BaRhN (P42/mmc) / r²SCAN / plasma frequency 4.74 eV / rms Fermi velocity 7.23 ×10⁵ m/s / resistivity times mean free path 16.2 ×10⁻¹⁶ Ω m² / lowest plasma frequency 0.69 eV / highest plasma frequency 5.79 eV / resistivity times mean free path along best axis 10.9 ×10⁻¹⁶ Ω m²
Bi₆Ti₃WO₁₈ (P1) / r²SCAN / elastic constant (C24) -4.1 GPa / elastic constant (C25) 1.8 GPa / elastic constant (C26) -1.5 GPa / elastic constant (C34) 0.8 GPa / elastic constant (C35) -1.2 GPa / elastic constant (C36) -0.9 GPa